Calculated properties

## Al1 Hf2 N5 Ti1 W1 (Imm2, #44), under uniaxial strain of +1% in the [010] direction
r2SCAN results
longest distance from Hf to its first shell of neighbours: 2.301 Å
mean transverse strain: -0.202 %

## Hf3Ta2Co2 (C2/m), at 4 GPa
r2SCAN results
longest distance from Hf to its first shell of neighbours: 3.280 Å
change in volume: -2.362 %